Computed values

crystal  symmetry  case  method  average strain perpendicular to the loading direction [%]
Ge₃SnSe₂Te₂  No. 99  -1.6% uniaxial strain along [110]  HSE06  0.071
wurtzite ZnSe  -  -1.5% uniaxial strain along [1-100]  HSE06  0.434
BeCdGe₂As₄  No. 82  -2% uniaxial strain along [001]  HSE06  0.647